First-principles data

NiPd6Au2 (space group Fmmm, no. 69) | r²SCAN | resistivity times mean free path along worst axis: 11.4 ×10⁻¹⁶ Ω m² | spin polarisation of current: 28 %